Calculated properties

Mn2O8Si3 in P-1 by DFT-r2SCAN -> volume 13.0 Å³ per atom
Ga2O14P4Sr in P-1, temp. 300 K by DFT-r2SCAN -> a-axis lattice thermal conductivity 3.3 W m-1 K-1, κ_ph ∥ b 3.7 W m-1 K-1, lattice part of the thermal conductivity along c 2.5 W m-1 K-1
cubic AlP(100)/TiO2(112) [I41/amd] interface by r2SCAN+rVV10 -> work of separation W_sep 2.09 J m⁻², minimum distance across the interface d_min 1.80 Å, interface dipole Δ 1.02 eV
BaCrO3 in C2221 by r2SCAN+U -> hole effective mass along the a axis 5.5 m₀, hole effective mass along c 9.4 m₀
BaSrZn2O2Te2 in P3m1 by DFT-r2SCAN (remark: signs depend on the cell's orientation) -> EO coefficient r33 -3.13 pm/V, EO coefficient r51 -0.79 pm/V, EO coefficient r22 0.49 pm/V, EO coefficient r13 -0.44 pm/V
BeGeP2 in P-4m2 by DFT-r2SCAN -> shear modulus 71 GPa, Young modulus 170 GPa
La3P4Pd7 in C2/m by DFT-r2SCAN -> average partial charge on lanthanum by Bader partitioning 1.66 e, average partial charge on palladium by Bader partitioning -0.32 e, average partial charge on phosphorus by Bader partitioning -0.69 e
Sc2ZnZr in P4/mmm by DFT-r2SCAN -> E_form -0.19 eV per atom
FFeO in Pnma, temp. 600 K by r2SCAN+U -> grain-interior phonon thermal conductivity parallel to a at 100 nm grain size 2.4 W m-1 K-1, lattice thermal conductivity along the b axis within a single 100 nm grain 4.8 W m-1 K-1, κ_L along c in a single 100 nm grain 2.5 W m-1 K-1
C18H18O2 in P-1 by r2SCAN+rVV10 -> conduction-band effective mass 6.40 m₀
K on CdTe(110) by r2SCAN with HSE06 band edges (remark: this method failed a lab check: a barrier's change between two contacts on one III–V crystal; this method failed a lab check: a barrier's change between two nitrides or other such compounds on Si or Ge) -> n-type Schottky barrier -0.464 eV, p-type Schottky barrier 1.71 eV
ScAgSi in F-43m by DFT-r2SCAN -> magnetization M 0.00 μB/atom
AuCo2Zr2 in P4/mbm, (100) facet, slab thickness = 6.9 Å by SevenNet-l3i5 (machine-learned potential) -> specific surface energy 1.68 J m⁻²
Br3CF3Ge in C2/m by r2SCAN+D3(BJ)-ATM -> E_form -1.28 eV per atom
Li4U3NpS8 in R-3m by DFT-r2SCAN -> magnetic polarization J 0.44 T
Na5Co3F12 in P-62m by r2SCAN+U -> d_NN(Co–F) 1.94 Å, d_NN(Na–F) 2.27 Å